{"formula": "intermetallic YHfCo10", "sg": "#47", "xc": "r2SCAN", "energy above the convex hull [meV atom⁻¹]": 53, "energy of cohesion [eV per atom]": 4.89, "density of states at the Fermi energy [per eV per atom]": 0.75, "band value of the electronic specific heat coefficient [mJ/(mol K²)]": 21.2, "ρ_calc [g/cc]": 8.93, "spin-orbit-corrected formation energy per atom [eV per atom]": -0.083}
{"formula": "V2LaSi2C", "sg": "#123", "case": "at the lattice parameters of LaMo2Si2C", "xc": "PBEsol+DMFT", "electronic specific-heat coefficient γ [mJ/(mol K²)]": 15.090}